compound & space group & case & method & remark & result \\
\hline
Y2MoO6 & C2/c & electrons & r²SCAN with spin–orbit coupling & The electrons are so heavy that they may hop rather than move in bands, which the calculation assumes & (PF/τ)_max (300 K) 4.6 ×10¹⁰ W/(m K² s) \\
Zr$_3$GeO$_8$ & I-42m, No. 121 & mobile holes (h⁺) & HSE06 with spin–orbit coupling & - & (PF/τ)_max (300 K) 21 ×10¹⁰ W/(m K² s); (PF/τ)_max (600 K) 41 ×10¹⁰ W/(m K² s); (PF/τ)_max (900 K) 46 ×10¹⁰ W/(m K² s) \\
alpha-Ga$_4$GeO$_8$ & - & conduction electrons & r²SCAN with spin–orbit coupling & - & (PF/τ)_max (300 K) 2.2 ×10¹⁰ W/(m K² s); (PF/τ)_max (600 K) 6.1 ×10¹⁰ W/(m K² s); (PF/τ)_max (900 K) 11 ×10¹⁰ W/(m K² s) \\
CsSbClF$_3$ & I-42m, No. 121 & mobile holes (h⁺) & r²SCAN with spin–orbit coupling & - & (PF/τ)_max (300 K) 7.7 ×10¹⁰ W/(m K² s); (PF/τ)_max (600 K) 9.0 ×10¹⁰ W/(m K² s); (PF/τ)_max (900 K) 7.8 ×10¹⁰ W/(m K² s) \\
Zn(NO$_3$)$_2$ & R-3, No. 148 & mobile holes (h⁺) & HSE06 with spin–orbit coupling & The holes are so heavy that they may hop rather than move in bands, which the calculation assumes & (PF/τ)_max (300 K) 14 ×10¹⁰ W/(m K² s); (PF/τ)_max (600 K) 15 ×10¹⁰ W/(m K² s); (PF/τ)_max (900 K) 13 ×10¹⁰ W/(m K² s) \\
Bi2Cu2O2SeS & P4mm & electrons & r²SCAN with spin–orbit coupling & The undoped crystal's own electrons and holes change the coefficient by 10 μV/K or more up to 10¹⁹ per cm³ at 600 K and up to 10¹⁹ at 900 K, and the second set's often at heavier doping and lower temperature too. Those values hang on the gap, and on giving electrons and holes the same relaxation time. r2SCAN usually makes a gap too narrow. HSE06 gives these bands a gap of 0.82 eV & (PF/τ)_max (300 K) 8.7 ×10¹⁰ W/(m K² s); (PF/τ)_max (600 K) 29 ×10¹⁰ W/(m K² s); (PF/τ)_max (900 K) 51 ×10¹⁰ W/(m K² s) \\
K-dawsonite (KAl(CO$_3$)(OH)$_2$) & - & conduction electrons & HSE06 with spin–orbit coupling & - & (PF/τ)_max (300 K) 3.5 ×10¹⁰ W/(m K² s); (PF/τ)_max (600 K) 9.6 ×10¹⁰ W/(m K² s); (PF/τ)_max (900 K) 18 ×10¹⁰ W/(m K² s) \\
BaO$_2$ & C2/c, No. 15 & mobile holes (h⁺) & HSE06 with spin–orbit coupling & - & (PF/τ)_max (300 K) 30 ×10¹⁰ W/(m K² s); (PF/τ)_max (600 K) 60 ×10¹⁰ W/(m K² s); (PF/τ)_max (900 K) 74 ×10¹⁰ W/(m K² s) \\